According to r²SCAN, the (010) surface of ScTi2N3 [Immm] has a surface energy of 1.44 J/m2.

At the r²SCAN level, the (103) surface of Cu2Cd3Ge4S12 [I-4] (another cut) (remark: may be polar) shows a surface energy of 0.54 J/m2.

At the r2SCAN+rVV10 level, the (10-3) surface of YSc3O6 [P21/m] shows a surface energy of 1.67 J/m2.

According to r²SCAN, orthorhombic Mg3Ti2O7(100) surface [No. 36] has a surface energy of 1.22 J/m2.

At the BEEF-vdW level, the (110) surface of Au2AgZn [P4/mmm] (8.3 Å film) (remark: doubtful: it includes the strain energy of another functional's geometry) shows a surface energy of 0.78 J/m2.

At the HSE03 level, monoclinic VMo4(001) surface [No. 12] (5.3-Å-thick slab) (remark: doubtful: it includes the strain energy of another functional's geometry) shows a surface energy of 3.39 J/m2.

According to r²SCAN, tetragonal Be2Si5N8(111) surface [No. 111] (remark: may be polar) has a surface energy of 3.12 J/m2.

At the r2SCAN+rVV10 level, tetragonal ordered Ge0.5Si0.5C(001) surface [No. 115] (remark: may be polar) shows a surface energy of 2.72 J/m2.

At the MACE-MPA-0 (machine-learned potential) level, the (001) surface of Sc6FeZn5 [Immm] (20.6 Å film) shows a surface energy of 1.20 J/m2.

According to r²SCAN, orthorhombic Mn4FeCo3(014) surface [No. 71] has a surface energy of 2.30 J/m2.

According to r²SCAN, double perovskite Sr2InOsO6(010) surface (O termination above O) has a surface energy of 1.31 J/m2.

At the r²SCAN level, the (010) surface of LaWB4 [Pbam] shows a surface energy of 2.07 J/m2.

At the r²SCAN level, orthorhombic Sc4Ni2C5(100) surface [No. 25] (spin-unpolarized) shows a surface energy of 2.10 J/m2.

According to GGA-PBEsol, the (001) surface of Mg2Pd2Ga3 [C2/m] (12.4 Å film) has a surface energy of 1.37 J/m2.

At the r²SCAN level, orthorhombic CaCo3O6(021) surface [No. 63] shows a surface energy of 1.46 J/m2.

According to GGA-PBEsol, tetragonal PaSn4(112) surface [No. 87] has a surface energy of 0.90 J/m2.

According to r2SCAN+rVV10, monoclinic FrRbCu2Te2(010) surface [No. 8] (4.3-Å-thick slab) has a surface energy of 0.52 J/m2.

According to r²SCAN, Cr3S4-type FeTi2S4(001) surface [No. 12] (S termination above Ti) has a surface energy of 0.45 J/m2.

According to r2SCAN+U, monoclinic NaFe4In2SbO12(010) surface [No. 14] has a surface energy of 1.16 J/m2.

At the r²SCAN level, tetragonal Ni9Ge(001) surface [No. 123] shows a surface energy of 2.08 J/m2.

At the r²SCAN level, perovskite sodium magnesium hydride(101) surface shows a surface energy of 0.51 J/m2.

At the r²SCAN level, tetragonal Sc3Si(100) surface [No. 86] (Sc termination above Si) shows a surface energy of 1.36 J/m2.

According to r2SCAN+rVV10, tetragonal HgSb2(411) surface [No. 98] has a surface energy of 0.39 J/m2.

At the r²SCAN level, orthorhombic Ag3SbS4(010) surface [No. 31] (2 S termination above 2 Ag) shows a surface energy of 0.17 J/m2.